Computed values

Li5GaN4 (I-4m2) | DFT-r2SCAN | volume of the conventional unit cell (20 atoms) 193.2 Å³
W2Mo (Cmmm) | MACE-MPA-0 (machine-learned potential) | volume of the conventional unit cell (12 atoms) 190.8 Å³
Cu2Al3 (I4/mmm) | DFT-r2SCAN | volume of the conventional unit cell (10 atoms) 137.8 Å³ | volume per atom 13.78 Å³
CuBiSF2 (Cmcm) | DFT-HSE06 | volume of the conventional unit cell (Z = 4) 369.2 Å³
Sr3AlO4F (I4/mcm) | DFT-HSE06 | volume of the conventional unit cell (36 atoms) 509.4 Å³ | volume per atom 14.15 Å³
MgRuIrAl (F-43m) | TM | volume of the conventional unit cell (16 atoms) 221.5 Å³
NbMoN2 (P-3m1) | DFT-r2SCAN | volume of the conventional unit cell (4 atoms) 41.60 Å³
ordered Mg0.25Hg0.75Se (P-43m) | r²SCAN+rVV10 | volume of the conventional unit cell (8 atoms) 225.8 Å³